Calculated properties

KLiFe2Cl8 (space group C2/m, no. 12) / r2SCAN+U+rVV10 / electron mass in a direction 3° away from the perpendicular to the b–c plane: 27 m_e / effective mass of electrons along the crystallographic b axis: 36 m_e / electron mass 3° off the c-axis: 48 m_e
Ba3BeZr6Cl18 (space group R-3c, no. 167) / r2SCAN+rVV10 / absolute value of eQV_zz/h at the zirconium nucleus: 47.2 MHz / highest-frequency Zr NQR line: 14.1 MHz
BaAu4Ge3 (space group P4/mmm) / DFT (r2SCAN) / V_zz at the Ba nucleus: -2.88 ×10²¹ V/m² / EFG asymmetry parameter η at the Ba site: 0.00 / absolute value of eQV_zz/h at the barium nucleus: 16.4 MHz / highest-frequency Ba NQR line: 8.22 MHz
HfSn2S3Se3 (space group R3, no. 146), atomically thin sheet, 2-layer stack / HSE06+D3 / cleavage energy: 0.22 J m-2